Computed values

Task: estimate the r2SCAN meta-GGA result for BaGa5Si3 (space group P4/nmm).
Answer: formation energy per atom -0.1 eV per atom

Q: What does r2SCAN meta-GGA give for Li3Ca2RuO6 (space group C2/m)?
A: The mean Bader atomic volume of lithium is 3.3 Å^3, the mean Bader atomic volume of calcium is 11.3 Å^3, the mean Bader atomic volume of ruthenium is 9.9 Å^3 and the mean Bader atomic volume of oxygen is 15.2 Å^3.

Q: What does r2SCAN meta-GGA give for Zr6GaBi2 (space group P-62m)?
A: The optical reflectivity R at 450 nm is 45 %, the optical reflectivity R at 550 nm is 46 %, the optical reflectivity R at 633 nm is 57 % and the optical reflectivity R at 650 nm is 57 %.

Q: What does r2SCAN meta-GGA give for Co2RuZnN (space group P4/mmm)?
A: The imaginary part of the interband dielectric function at 0.5 eV is 36, the imaginary part of the interband dielectric function at 0.75 eV is 46, the imaginary part of the interband dielectric function at 1 eV is 43, the imaginary part of the interband dielectric function at 1.25 eV is 39, the imaginary part of the interband dielectric function at 1.5 eV is 37 and the imaginary part of the interband dielectric function at 2 eV is 21.

Task: estimate the r2SCAN+SOC result for holes in GaAl2P3 (space group Cc).
Answer: Seebeck coefficient α for a doping density of 1e+18/cm³ at 600 K 666 μV/K, Seebeck coefficient α for a doping density of 1e+19/cm³ at 600 K 468 μV/K, Seebeck coefficient α for a doping density of 1e+20/cm³ at 600 K 274 μV/K and Seebeck coefficient α for a doping density of 1e+21/cm³ at 600 K 105 μV/K

Task: estimate the DFT (PBEsol) result for PdSi2P3 (space group Imm2).
Answer: formation energy per atom -0.3 eV per atom

Task: estimate the r2SCAN+rVV10 with HSE06 band edges result for YScO3(100) (Pnma)/CuInS2(110) (I-42d).
Answer: VBO (YScO3 relative to CuInS2) -2.50 eV and CBO (YScO3 relative to CuInS2) 2.61 eV

Task: estimate the r2SCAN meta-GGA result for BaSrSnGe (space group Amm2).
Answer: magnitude of CQ(Ge) 59.5 MHz and highest nuclear quadrupole resonance frequency of germanium 9.75 MHz

Q: What does r2SCAN meta-GGA give for Zr2Co12P7 (space group P-6)?
A: The volumetric mass density is 7.66 g/cm³, the energy relative to the most stable decomposition products is -7 meV/atom, the atomisation energy per atom is 5.10 eV per atom and the DOS at the Fermi level is 0.34 per eV per atom.

Task: estimate the DFT-LDA result for CrGe (space group P2_13).
Answer: average volume per atom 13 Å³/atom

Task: estimate the r2SCAN meta-GGA result for MnPd3O8 (space group P2/m) (remark: the magnetic order is undecided).
Answer: magnetic moment 0.0 μ_B/atom

Q: What does SG4 give for Y3ZnAl2 (space group P4/mmm)?
A: The computed energy gap is 0.0 eV.

Task: estimate the r2SCAN meta-GGA result for BaPdAuIn (space group R3m).
Answer: shortest Pd–In bond length 2.75 Å, shortest Au–In bond length 2.82 Å and shortest Ba–Pd bond length 3.25 Å

Task: estimate the r2SCAN meta-GGA result for ZrIrZnIn (space group F-43m).
Answer: lowest q = 0 optical phonon frequency ν_opt (minus sign if imaginary) 98.19 cm-1

Q: What does r2SCAN meta-GGA give for Cu2IrGa (space group F-43m)?
A: The imaginary part of the interband dielectric function at 0.5 eV is 58, the imaginary part of the interband dielectric function at 0.75 eV is 25, the imaginary part of the interband dielectric function at 1 eV is 21, the imaginary part of the interband dielectric function at 1.25 eV is 16, the imaginary part of the interband dielectric function at 1.5 eV is 17 and the imaginary part of the interband dielectric function at 2 eV is 16.

Q: What does r2SCAN and r2SCAN+rVV10 give for MgZnTe2 (space group Pmc2_1)?
A: The n (E ∥ a) is 2.494, the refractive index for polarisation parallel to the b-axis is 2.460 and the n (E ∥ c) is 2.498.